Calculated properties

[r²SCAN] AuFe2V2 (P4/mbm, no. 127): average vanadium spin moment with its induced spin polarisation included = 1.76 μB, average iron spin moment with its induced spin polarisation included = 2.21 μB
[r2SCAN+U] EuH4Mg (Cmc21, no. 36): average europium spin moment with its induced spin polarisation included = 7 μB